Calculated properties

MgPdAgGe (F-43m) by DFT-r2SCAN -> energy above hull 117 meV/atom, cohesive energy 3.41 eV/atom, states at Fermi level 0.26 per eV per atom, unenhanced Sommerfeld coefficient 2.44 mJ/(mol K²), density 7.95 g/cm³
Sc3Ru3GaGe2 (P-62m) by DFT-r2SCAN -> energy above hull 0.0 meV/atom, cohesive energy 5.41 eV/atom, states at Fermi level 0.41 per eV per atom, unenhanced Sommerfeld coefficient 8.64 mJ/(mol K²), density 7.49 g/cm³
Pd2Ag3Au (P-3m1) by DFT-r2SCAN -> energy above hull 19 meV/atom, cohesive energy 3.46 eV/atom, states at Fermi level 0.38 per eV per atom, unenhanced Sommerfeld coefficient 5.40 mJ/(mol K²), density 12.36 g/cm³, formation energy with spin-orbit coupling -0.087 eV/atom
La3CeO4Se3 (Amm2, orthorhombic) by DFT-r2SCAN -> energy above hull 13 meV/atom, cohesive energy 6.27 eV/atom, states at Fermi level 0.13 per eV per atom, unenhanced Sommerfeld coefficient 3.4 mJ/(mol K²), density 6.17 g/cm³
TiW2Rh9 (P4/mmm) by DFT-r2SCAN -> energy above hull 5 meV/atom, cohesive energy 6.21 eV/atom, states at Fermi level 0.49 per eV per atom, unenhanced Sommerfeld coefficient 13.8 mJ/(mol K²), density 13.22 g/cm³, formation energy with spin-orbit coupling -0.406 eV/atom
Sc7NCl12 (R-3, rhombohedral) by DFT-r2SCAN -> energy above hull 0.0 meV/atom, cohesive energy 4.66 eV/atom, states at Fermi level 0.16 per eV per atom, unenhanced Sommerfeld coefficient 7.6 mJ/(mol K²), density 2.94 g/cm³
NiCo2Se4 (nickel cobalt selenide) (Fd-3m, cubic) by DFT-r2SCAN -> energy above hull 0.0 meV/atom, cohesive energy 3.82 eV/atom, states at Fermi level 0.37 per eV per atom, unenhanced Sommerfeld coefficient 6.02 mJ/(mol K²), density 6.90 g/cm³
Ni-Cu compound Ni3Cu (Cmmm, orthorhombic) by DFT-r2SCAN -> energy above hull 45 meV/atom, cohesive energy 4.42 eV/atom, states at Fermi level 0.98 per eV per atom, unenhanced Sommerfeld coefficient 9.24 mJ/(mol K²), density 9.29 g/cm³
BaCuSn2 (Cmcm) by DFT-r2SCAN -> energy above hull 25 meV/atom, cohesive energy 3.61 eV/atom, states at Fermi level 0.44 per eV per atom, unenhanced Sommerfeld coefficient 4.16 mJ/(mol K²), density 6.64 g/cm³, formation energy with spin-orbit coupling -0.498 eV/atom
Hf-Pd-Zn compound Hf2PdZn3 (P6/mmm, hexagonal) by DFT-r2SCAN -> energy above hull 51 meV/atom, cohesive energy 3.92 eV/atom, states at Fermi level 0.64 per eV per atom, unenhanced Sommerfeld coefficient 9.06 mJ/(mol K²), density 10.98 g/cm³, formation energy with spin-orbit coupling -0.384 eV/atom
Sc-Pt-Sn compound ScPt2Sn2 (P21/m, monoclinic) by DFT-r2SCAN -> energy above hull 56 meV/atom, cohesive energy 5.23 eV/atom, states at Fermi level 0.36 per eV per atom, unenhanced Sommerfeld coefficient 4.20 mJ/(mol K²), density 10.81 g/cm³, formation energy with spin-orbit coupling -0.826 eV/atom
DyCdGa (P-62m) by DFT-r2SCAN -> energy above hull 0.0 meV/atom, states at Fermi level 0.12 per eV per atom, unenhanced Sommerfeld coefficient 0.84 mJ/(mol K²), density 8.75 g/cm³